DFT results

Crystal & Space group & Functional & Result \\
\hline
rhombohedral CaCN2 & No. 166 & DFT-r2SCAN & unit cell volume (hexagonal axes, Z = 3) 174.8 Å³ \\
orthorhombic Y4GaSi3 & No. 25 & DFT-r2SCAN & unit cell volume (8 atoms) 178.1 Å³ \\
hexagonal Al2CO & No. 187 & DFT (LDA) & unit cell volume 41.05 Å³; number of atoms in the cell 4 \\
hexagonal Hf2Ti2Al3 & No. 191 & DFT-HSE06 & unit cell volume (Z = 1) 125.2 Å³ \\
monoclinic Ba2Bi2O7 & No. 12 & DFT-PBEsol & unit cell volume (Z = 2) 470.1 Å³ \\
phenacite-type Ge3N4 & - & DFT-r2SCAN & unit cell volume 173.1 Å³; number of atoms in the cell 14 \\
Ba2CaO3 & P-3m1 & DFT-r2SCAN & unit cell volume (Z = 1) 111.8 Å³ \\
SrLaAu4 & Imm2 & DFT-r2SCAN & unit cell volume 298.4 Å³; number of formula units Z 2 \\
tetragonal Ga2AlAs3 & No. 119 & GFN1-xTB (tight binding) & unit cell volume 278.5 Å³; number of formula units Z 2 \\
trigonal Sn3GeS2Se6 & No. 164 & PET-OMat-S+D3(BJ) (machine-learned potential) & unit cell volume 287.8 Å³; number of formula units Z 1 \\
monoclinic NaIn2PaSe4 & No. 10 & r²SCAN+rVV10 & unit cell volume (Z = 1) 224.0 Å³ \\
monoclinic Au4Ag2Li2Cd & No. 12 & DFT-r2SCAN & unit cell volume (18 atoms) 305.1 Å³ \\
cubic Cs2CuAsCl6 & No. 225 & GAM & unit cell volume 1140 Å³; number of formula units Z 4 \\
tetragonal Zn2Ta2NF11 & No. 139 & DFT-HSE06 & unit cell volume (Z = 2) 506.2 Å³; volume per atom 15.82 Å³ \\
Al3GaP2Sb2 & C2 & DFT-HSE06 & unit cell volume 390.9 Å³; number of formula units Z 2 \\
triclinic Mg3Y2CuAu & No. 1 & DFT-r2SCAN & unit cell volume 486.3 Å³; number of atoms in the cell 21 \\
monoclinic B3NPAs & No. 8 & DFT-PBEsol & unit cell volume (Z = 4) 247.4 Å³ \\
monoclinic RbLaSi2Te2O12 & No. 5 & r²SCAN+rVV10 & unit cell volume 523.1 Å³; number of formula units Z 2 \\
Sc2S & P63/mmc & PET-MAD-S 1.6 (machine-learned potential) & unit cell volume 124.4 Å³; number of formula units Z 2 \\
Pb3Zn2S2Te3 & Cm & DFT-r2SCAN & unit cell volume (20 atoms) 627.4 Å³ \\
Hf4Zr2FeAs2 & Amm2 & DFT-HSE06 & unit cell volume (Z = 2) 339.8 Å³ \\
orthorhombic K2CdSn & No. 63 & DFT-r2SCAN & unit cell volume 605.4 Å³; number of atoms in the cell 16; volume per atom 37.84 Å³ \\
orthorhombic ordered In1.5Ga0.5O3 & No. 62 & DFT-r2SCAN & unit cell volume 496.8 Å³; number of atoms in the cell 40; volume per atom 12.42 Å³ \\
monoclinic BaSrHfPtO6 & No. 8 & r²SCAN+D3(BJ)-ATM & unit cell volume (20 atoms) 266.1 Å³ \\